Computed values

Task: estimate the DFT-HSE06 result for NaAlTe2 in C2/m.
Answer: calculated band gap 2.81 eV

Task: estimate the r2SCAN+D4 result for the (331) facet of Li2CdGe in Fm-3m.
Answer: work function 3.59 eV

Q: What does DFT-r2SCAN give for Mg2Ni2AgZn5 in P4/mbm?
A: The permittivity at 633 nm (ε1) is -10 and the permittivity at 633 nm (ε2) is 15.

Q: What does MACE-MPA-0 (machine-learned potential) give for HfNb3C3Si in R3m (remark: without LO-TO splitting)?
A: The highest zone-center phonon frequency is 622 cm-1.